With r²SCAN+rVV10, we obtain for monoclinic Hg$_{2}$I$_{3}$Br (space group Cm) a volume of the unit cell of 448.8 Å³ and a number of formula units Z of 2.
With r²SCAN, we obtain for NaLaTe2 (space group P-3m1) a cell volume (4 atoms) of 141.9 Å³.
Calculations on MgTiN2 (space group R-3m) with HSE yield a unit cell volume (hexagonal axes) of 116.2 Å³, a number of formula units Z of 3 and a volume per atom of 9.680 Å³.
Calculations on SrCuC (space group C2/m) with r²SCAN yield a volume of the unit cell of 246.8 Å³ and a number of atoms in the cell of 12.
With r²SCAN, we obtain for hexagonal Ti$_{2}$Si (space group P6$_{3}$/mmc) a unit-cell volume (6 atoms) of 89.76 Å³.
With r²SCAN, we obtain for Sr5Zn6 (space group Cmmm) a volume of the conventional unit cell of 653.4 Å³ and a number of formula units Z of 2.
Calculations on tetragonal Lu$_{2}$Zr$_{2}$Cu$_{2}$O (space group I4/mmm) with r²SCAN yield a volume of the conventional unit cell of 261.0 Å³ and a number of atoms in the cell of 14.
Calculations on NaCl-type SnSe with GGA-PBE yield a unit cell volume (8 atoms) of 221.6 Å³.
Calculations on GdC2 (space group I4/mmm) with r²SCAN+D3 yield a unit-cell volume (6 atoms) of 85.68 Å³.
With r²SCAN, we obtain for hexagonal Ti$_{2}$Fe$_{2}$GaC$_{3}$ (space group P6$_{3}$/mmc) a conventional cell volume of 167.0 Å³, a number of formula units Z of 2 and a volume per atom of 10.44 Å³.
Calculations on trigonal Bi$_{5}$SbSe$_{6}$ (space group P3m1) with GFN1-xTB (tight binding) yield a unit cell volume (Z = 1) of 319.3 Å³.
With vdW-DF-C09, we obtain for CaCu2O2 (space group I41/amd) a unit cell volume (20 atoms) of 255.2 Å³ and a volume per atom of 12.76 Å³.